First-principles data

- Fe2CoIr (P4/mmm): r2SCAN+rVV10 cell volume V (Z = 1) 50.24 Å³, volume per atom 12.56 Å³
- Fe (Fm-3m): LAK (remark: doubtful) unit cell volume 41.49 Å³, number of atoms in the cell 4
- CaLa2Zn3 (P4/mmm): AM05 unit cell volume (6 atoms) 148.7 Å³
- AlSiS3 (P-1): HSE06+D3 unit cell volume (Z = 2) 212.2 Å³, volume per atom 21.22 Å³
- Co8Zn2Al3 (R3c): PBE unit cell volume (hexagonal axes) 939.1 Å³, number of formula units Z 6
- MoAgCu2 (Pmm2): mBEEF unit cell volume (4 atoms) 55.99 Å³, volume per atom 14.00 Å³
- KGaO2 (P4_12_12): r²SCAN cell volume V (16 atoms) 246.7 Å³
- In4Si3GeO14 (P1): HSE06 cell volume V 266.9 Å³, number of atoms in the cell 22
- PdPt2NiGe2 (P3m1): MACE-MPA-0 (machine-learned potential) volume of the unit cell (Z = 1) 91.58 Å³
- Cs2Hg3I8 (Cm): BLYP (remark: it relaxed far from the starting structure) unit-cell volume (Z = 2) 1646 Å³
- Cs5BaI8 (I-4): r2SCAN+rVV10 unit cell volume 1363 Å³, number of formula units Z 2, volume per atom 48.68 Å³
- CsGaSe3 (P2_1/c): r2SCAN+rVV10 cell volume (Z = 4) 634.0 Å³, volume per atom 31.70 Å³
- Ga2AlP3 (P-3m1): GFN1-xTB (tight binding) volume of the unit cell 108.8 Å³, number of formula units Z 1
- Si2Se (Imma): r²SCAN unit cell volume (Z = 4) 301.7 Å³
- NbMo (Pm-3m): r²SCAN volume of the unit cell (Z = 1) 33.36 Å³
- LiNbO3 (Pm-3m): BLYP volume of the unit cell 63.58 Å³, number of formula units Z 1